First-principles data

* IrPt₄ (space group I4/m), under uniaxial strain of -2% in the [110] direction: PBEsol lowest Γ-point phonon frequency excluding acoustic modes (imaginary reported as negative) 105.0 1/cm
* SnB₂O₃F₂ (space group P31m): vdW-DF2 lowest Γ-point phonon frequency excluding acoustic modes (imaginary reported as negative) 103.5 1/cm
* CaZn₂In (space group P4/mmm), at the lattice parameters of CaAu₂In: GAM lowest Γ-point phonon frequency excluding acoustic modes (imaginary reported as negative) 52.40 1/cm
* Ca₂ScCu₄Ge₃ (space group P4̄m2): MACE-MPA-0 (machine-learned potential) lowest Γ-point phonon frequency excluding acoustic modes (imaginary reported as negative) 62.11 1/cm
* GaInNAs (space group Pmn2₁): r2SCAN lowest Γ-point phonon frequency excluding acoustic modes (imaginary reported as negative) 76.17 1/cm
* inverse Heusler Fe2CoSi (space group F-43m), -0.75% biaxial strain in the (001) plane: PET-OMat-S (machine-learned potential) lowest Γ-point phonon frequency excluding acoustic modes (imaginary reported as negative) 254.5 1/cm
* Au₂TeS (space group Cmc2₁): PET-OMAD-S (machine-learned potential) lowest Γ-point phonon frequency excluding acoustic modes (imaginary reported as negative) 27.25 1/cm
* In₂SbSe (space group P4/mmm): PBEsol lowest Γ-point phonon frequency excluding acoustic modes (imaginary reported as negative) 20.54 1/cm
* Fe₂Ga₂Ge (space group P3̄m1): SevenNet-0 (machine-learned potential) (remark: not the ground state) lowest Γ-point phonon frequency excluding acoustic modes (imaginary reported as negative) 76.29 1/cm
* Ti₂Mo (space group Cmcm): PBEsol lowest Γ-point phonon frequency excluding acoustic modes (imaginary reported as negative) 116.1 1/cm
* Ti₄Ni₄In₂BiSb (space group I4̄), -1.5% equibiaxial strain in (001), other strain components zero: PBEsol lowest Γ-point phonon frequency excluding acoustic modes (imaginary reported as negative) 93.16 1/cm
* MgGa₂SiN₄ (space group I4̄2m), (001) in-plane biaxial strain of -3%: r2SCAN lowest Γ-point phonon frequency excluding acoustic modes (imaginary reported as negative) 212.7 1/cm, direction-averaged lattice contribution to the thermal conductivity at 300 K 100.7 W/(m K), in-plane (⊥ c) lattice thermal conductivity at 300 K 102.7 W/(m K), c-axis component of the lattice thermal conductivity tensor at 300 K 96.71 W/(m K), average lattice thermal conductivity of the isotopically pure crystal at 300 K 108.9 W/(m K)
* Y₂O₂Te (space group I4/mmm), (110) in-plane biaxial strain of -1%: PBEsol lowest Γ-point phonon frequency excluding acoustic modes (imaginary reported as negative) 72.95 1/cm, average high-frequency dielectric constant 7.240, polarization-averaged long-wavelength refractive index 2.691
* LiNbIrTl (space group F-43m): BEEF-vdW lowest Γ-point phonon frequency excluding acoustic modes (imaginary reported as negative) 141.1 1/cm
* CdHgZn₂S₄ (space group Cm), 4 GPa: PBEsol lowest Γ-point phonon frequency excluding acoustic modes (imaginary reported as negative) 20.01 1/cm
* MgTi2Ir3 (space group P4/mmm): PBEsol lowest Γ-point phonon frequency excluding acoustic modes (imaginary reported as negative) 75.99 1/cm